DFT results

TaPtTe₅ in Cmcm, No. 63 by r²SCAN+rVV10 => K0 37 GPa
Ca8In2SiN4 in Ibam by r²SCAN => K0 47 GPa